Gd₂PI₂ (space group P3̄m1) by r2SCAN+rVV10 => cell volume V 156.1 Å³, number of formula units Z 1, volume per atom 31.22 Å³
ZrTe2 (space group P-3m1) by DFT-LDA => volume of the unit cell 84.52 Å³, number of atoms in the cell 3, volume per atom 28.17 Å³
Zn₂HgSe₃ (space group Imm2) by PET-OMAD-S+D3(BJ) (machine-learned potential) => unit cell volume (12 atoms) 281.8 Å³
Bi₂Y₃O (space group P4/nmm) by DFT (r2SCAN) => unit cell volume (Z = 2) 306.1 Å³
TiKCl₃ (space group P6₃/mmc) by PET-OMat-S (machine-learned potential) => cell volume V 254.5 Å³, number of formula units Z 2
InSb₃STe₂Se₃ (space group Cm) by rVV10 => unit-cell volume 587.5 Å³, number of atoms in the cell 20, volume per atom 29.37 Å³
Pt₃Pd₃W₂ (space group C222) by HISS => unit cell volume (16 atoms) 235.1 Å³
Cu3AgZn2Zr2Se8 (space group C2) by DFT (PBEsol) => unit-cell volume 732.7 Å³, number of atoms in the cell 32
PbIn₂Ca (space group P4/mmm) by DFT (PBEsol) => cell volume 105.0 Å³, number of formula units Z 1, volume per atom 26.24 Å³
NiSrBaH₄ (space group Cmcm) by hybrid DFT (HSE06) => unit-cell volume 442.8 Å³, number of atoms in the cell 28
AlCu7 (space group P2/m) by DFT (r2SCAN) => cell volume 94.66 Å³, number of atoms in the cell 8
ZnIr₂Ca₂Ge₃ (space group Cm) by DFT (r2SCAN) => cell volume V 302.7 Å³, number of atoms in the cell 16
TiTaWAl (space group F-43m) by EAM (force field) => conventional cell volume (Z = 4) 283.7 Å³, volume per atom 17.73 Å³
FeCo₃ (space group Pm3̄m) by DFT (r2SCAN) => volume of the unit cell 44.20 Å³, number of atoms in the cell 4
Ga₂In₂N₃As (space group Pmm2) by PET-MAD-S 1.6 (machine-learned potential) => cell volume V (8 atoms) 127.0 Å³
HgCu₂SiS₄ (space group I4̄2m) by PET-OMAD-S (machine-learned potential) => unit cell volume (Z = 2) 299.9 Å³